DFT results

Calculations on NaCl-type ThSb with PBEsol, harmonic yield a harmonic lattice entropy at 298 K from PBEsol phonons of 89.8 J/(mol K), a PBEsol-calculated frequency of the lowest-lying cell-doubling phonon (negative for an unstable mode) of 41 cm^-1, a PBEsol wavenumber of the highest mode at q = 0 with no LO-TO correction of 162 cm^-1, an average phonon wavenumber in GGA-PBEsol of 105 cm^-1, a ZPE (PBEsol) of 19.6 meV per atom and an upper bound over lower bound of the lowest phononic bandgap from DFT-PBEsol (taken as 1 without a gap) of 1.48. With PBEsol, harmonic, we obtain for bcc Ca a harmonic lattice entropy at 298 K from PBEsol phonons of 42.8 J/(mol K) and a constant-volume heat capacity at 298 K (PBEsol, harmonic approximation) of 24.3 J/(mol K). Experiment gives it a standard entropy of 41.6 J/(mol K) (II, 298 K) and a heat capacity of 26.3 J/(mol K) (II, 298 K). With PBEsol, harmonic, we obtain for Tb2MnN3 in Immm a harmonic lattice entropy at 298 K from PBEsol phonons of 130.8 J/(mol K), a PBEsol-calculated frequency of the lowest-lying cell-doubling phonon (negative for an unstable mode) of 76 cm^-1, a PBEsol wavenumber of the highest mode at q = 0 with no LO-TO correction of 692 cm^-1, an average phonon wavenumber in GGA-PBEsol of 319 cm^-1, a ZPE (PBEsol) of 59.3 meV per atom and an upper bound over lower bound of the lowest phononic bandgap from DFT-PBEsol (taken as 1 without a gap) of 1.09. With PBEsol, harmonic, we obtain for RaCaPb2F8 in I-4m2 a harmonic lattice entropy at 298 K from PBEsol phonons of 410 J/(mol K) and a constant-volume heat capacity at 298 K (PBEsol, harmonic approximation) of 280 J/(mol K). With PBEsol, harmonic, we obtain for PmTeCl in P4/nmm a harmonic lattice entropy at 298 K from PBEsol phonons of 117.3 J/(mol K), a PBEsol-calculated frequency of the lowest-lying cell-doubling phonon (negative for an unstable mode) of 41 cm^-1, a PBEsol wavenumber of the highest mode at q = 0 with no LO-TO correction of 257 cm^-1, an average phonon wavenumber in GGA-PBEsol of 132 cm^-1, a ZPE (PBEsol) of 24.5 meV per atom and an upper bound over lower bound of the lowest phononic bandgap from DFT-PBEsol (taken as 1 without a gap) of 1.